compound  space group  case  theory  remark  result
tetragonal ZnZrSc2N  P4/mmm  (100) surface, outermost layer ScZrN, subsurface ScZn  DFT-r2SCAN  -  work function 3.35 eV
monoclinic Al2Zn3Mg2  C2/m  -  DFT-r2SCAN  -  unscreened plasma energy of free electrons 8.62 eV; least unscreened plasma energy over polarisations 7.77 eV; lowest plasmon 13.07 eV; plasmonic quality −ε1/ε2 at 633 nm 0.90; sunlight absorbed by an opaque piece 14 %; daylight through a 10 nm film 10 %
monoclinic TaBiBa2O6  -  neutral Bi vacancy, Bi-rich regime  DFT-r2SCAN  -  unrelaxed formation energy 5.66 eV
GaAlS2Se  Cm  -  DFT-HSE06  -  calculated band gap 2.94 eV
SrPdGaAl  R3m  -  DFT-r2SCAN  -  reflectance (450 nm) 32 %; reflectance (550 nm) 48 %; reflectance (633 nm) 56 %; reflectance (650 nm) 57 %
P4/nmm InBi(102) on Pnma YScO3(110)  -  -  r2SCAN+rVV10  -  shortest distance across 2.16 Å; interface dipole 1.77 eV
tetragonal Pd2SrSi2  I4/mmm  -  HSE03  -  calculated band gap 0.00 eV
triclinic C8H11Cl2N3O4  P-1  -  r2SCAN+rVV10  -  energy above hull 266 meV/atom; cohesive energy 4.54 eV/atom; density 1.65 g/cm³
monoclinic PtSnHfSe6  Cm  neutral interstitial H atom, vs. pure elements, 27 atoms/cell  HSE06+D3(BJ)  doubtful: it includes the strain energy of another functional's geometry  defect formation energy 1.04 eV
CaZr(BO3)2  R-3  -  r2SCAN+U, scaled to measurement  -  energy of Mn²⁺'s emission from r2SCAN+U 2.25 eV
karrooite (MgTi2O5)  Cmcm  -  DFT-HSE06  -  lattice thermal conductivity along a at 300 K by the Boltzmann equation in HSE06 10.94 W/(m K); lattice thermal conductivity along b at 300 K by the Boltzmann equation in HSE06 9.15 W/(m K); lattice thermal conductivity along c at 300 K by the Boltzmann equation in HSE06 9.70 W/(m K); free path beyond which half of the heat is carried at 300 K by the Boltzmann equation in HSE06 72.9 nm; mean lattice thermal conductivity with one isotope of each element at 300 K by the Boltzmann equation in HSE06 9.97 W/(m K); share of the heat-carrying phonons' scattering that is by four-phonon collisions at 300 K by the Boltzmann equation in HSE06 7.0 %
orthorhombic Ge2SeS  Pmc21  holes  r2SCAN with spin–orbit coupling  The undoped crystal's own electrons and holes change the coefficient by 10 μV/K or more up to 10¹⁸ per cm³ at 900 K, and the second set's often at heavier doping and lower temperature too. Those values hang on the gap, and on giving electrons and holes the same relaxation time. r2SCAN usually makes a gap too narrow. HSE06 gives these bands a gap of 1.51 eV  Seebeck coefficient at 900 K (doping 1e+18 per cm³) 692 μV/K; Seebeck coefficient at 900 K (doping 1e+19 per cm³) 533 μV/K; Seebeck coefficient at 900 K (doping 1e+20 per cm³) 337 μV/K; Seebeck coefficient at 900 K (doping 1e+21 per cm³) 153 μV/K
SrSnO3  Cmcm  Sr vacancy  r2SCAN with HSE06 band edges  further charges may be stable  zero phonon line (electron capture at charge -1) 2.34 eV; relaxation energy (electron capture at charge -1) 1.13 eV; mean phonon energy (electron capture at charge -1) 46 meV; lower bound on the Huang Rhys factor (electron capture at charge -1) 24.8; classical barrier to nonradiative capture (electron capture at charge -1) 0.32 eV; emission peak if radiative (electron capture at charge -1) 1.21 eV
ZrRhPdZn  I-4m2  -  DFT-r2SCAN  -  quadrupole coupling size (Zn) 5.21 MHz; highest NQR line (Zn) 1.56 MHz
alpha-Ta2SrO6  -  (100) surface, outermost layer 2 O, subsurface Sr, from the bulk band edges  DFT-r2SCAN  -  surface ionization energy 6.92 eV
RhSb  Pnma  Rh and Sb on each other's sites, charge: 0  DFT-r2SCAN  -  energy to exchange two nearby atoms 6.05 eV
monoclinic CrAs2  C2/m  (100) surface, film thickness 3.8 Å  DFT-r2SCAN  doubtful: it includes the strain energy of another functional's geometry  surface energy 0.45 J/m2
orthorhombic Ag2BaGeS4  I222  -  DFT-r2SCAN  -  largest Pockels coefficient 4.52 pm/V; largest n3r 63.4 pm/V; largest n3r over the permittivity along the field 5.48 pm/V
Cu4Zn2Sn2TeS5Se2  P1  far pair  WC  doubtful: it includes the strain energy of another functional's geometry  interaction energy of the pair (negative for attraction) -0.122 eV
monoclinic Hf6C3ON2  C2/m  -  DFT-r2SCAN  -  mean Bader charge (Hf) 2.03 e; mean Bader charge (C) -2.25 e; mean Bader charge (O) -1.51 e; mean Bader charge (N) -1.96 e
Y4In3Ga  P4/mmm  -  DFT-r2SCAN  -  interband ε2 (3 eV) 12; interband ε2 (5 eV) 5.6
triclinic C19H15BrN2O  P-1  -  r2SCAN+rVV10 shifted to the HSE06 gap  -  calculated onset above band gap 0.08 eV; onset of direct absorption at 10 per μm 2.60 eV; direct absorption at 589 nm 0.00 per μm; efficiency of an ideal solar cell 0.5 μm thick by direct absorption 8.8 %
triclinic NiRe2O8·4H2O  P-1  -  r2SCAN+U+rVV10  -  hole mass (along b) 4.9 m_e
tetragonal Rh2YLa  P4/mmm  -  DFT-r2SCAN  -  unscreened plasma energy of free electrons 3.92 eV; least unscreened plasma energy over polarisations 3.45 eV; lowest plasmon 10.82 eV; plasmonic quality −ε1/ε2 at 633 nm 0.19; sunlight absorbed by an opaque piece 42 %; daylight through a 10 nm film 32 %
trigonal In3AgCu2  P-3m1  -  a learned potential, on a structure that the potential relaxed and DFT didn't  -  volume by a learned potential, on a structure that it relaxed and DFT didn't 18.07 Å³ per atom; formation energy by a learned potential, on a structure that it relaxed and DFT didn't 0.078 eV per atom; energy above rivals by a learned potential, on a structure that it relaxed and DFT didn't 140 meV per atom
Y5Ga3  C2/m  (021) surface, ending in Y over Y and Ga  DFT-r2SCAN  -  work function 3.01 eV
tetragonal SnO  -  F-for-O substitution neighboring a F-for-O substitution  DFT-HSE06  shallow levels aren't counted  only stable charge 2 e
tetragonal BaCu2O2(001) covered by orthorhombic Au2O3(110)  -  -  r2SCAN+rVV10  -  work of separation 2.45 J/m²; shortest distance across 1.87 Å; interface dipole 3.59 eV
trigonal Al3Ga2InSb6  P3m1  +1% (11-20) biaxial strain  DFT-r2SCAN  -  lowest optical phonon at the zone centre (negative if imaginary) 29.36 cm⁻¹
rhombohedral SnCs2Te3O12  R-3m  -  DFT-r2SCAN  -  energy above hull 0.0 meV/atom; cohesive energy 3.99 eV/atom; density 5.89 g/cm³; formation energy with spin-orbit coupling -1.444 eV/atom
monoclinic MgCa2Li4Si2N6  C2/m  (20-1) surface  DFT-r2SCAN  -  surface energy 0.84 J/m2
Cmcm ZrSi2(001) on Cmc21 Al4CO4(010)  -  -  r2SCAN+rVV10  this method failed a lab check: work of separation  work of separation 0.980 J/m²